HSEsol predicts that rock-salt AgCl in Fm-3m has a cell volume V of 164.8 Å³ and a number of atoms in the cell of 8.
r²SCAN predicts that Ba3O(CO4) in C2/m, #12 has a cell volume V of 564.1 Å³ and a number of formula units Z of 4.
PET-OMat-S (machine-learned potential) predicts that Ba2LaNbO6 in Fm-3m has a cell volume V of 676.8 Å³ and a number of atoms in the cell of 40.
GGA-PBEsol predicts that Cu10AlCo in P-62m, #189 has a cell volume V (Z = 1) of 137.7 Å³.